r²SCAN gives Mg2 Y2 Zn1 (I4/mmm) a density of 3.92 g/cm³, an energy above competing phases of 39 meV/atom, a cohesive energy of 2.82 eV/atom and a states at Fermi level of 0.80 per eV per atom.
r2SCAN+U gives Cr2ClF5 (C2) a density of 3.62 g/cm³ and an energy above competing phases of 75 meV/atom.
PBEsol predicts that Mg8 Pb1 Si3 (Pm-3m) has a density of 3.011 g/cm³, a mean distance to the nearest neighbour of 2.777 Å, a lattice constant a of 6.447 Å, a mean distance from Pb to its 8 nearest neighbours of 2.861 Å and a mean distance from Si to its 8 nearest neighbours of 2.769 Å.
r²SCAN gives Cd2 La1 (P6/mmm) a density of 7.50 g/cm³, an energy above competing phases of -52 meV/atom, a cohesive energy of 2.44 eV/atom and a states at Fermi level of 0.75 per eV per atom.